First-principles data

* SnPtS2Se2 (No. 10): r2SCAN+D3(BJ) cell volume V 135.4 Å³, number of formula units Z 1
* TaVO5 (No. 10): DFT (PBEsol) unit cell volume 175.4 Å³, number of atoms in the cell 14
* YPtAs (No. 216): r2SCAN meta-GGA unit cell volume (Z = 4) 256.9 Å³
* scheelite-type SrWO4: r2SCAN meta-GGA cell volume V 351.8 Å³, number of formula units Z 4